crystal & symmetry & case & theory & remark & result \\
\hline
Ti3InB & Pm-3m & (100) surface & RPBE & - & N adsorption energy (RPBE) -3.16 eV \\
alpha-UNa2O4 & - & - & r²SCAN & without LO-TO splitting & maximum zone-center phonon frequency (no LO-TO splitting) 760 1/cm \\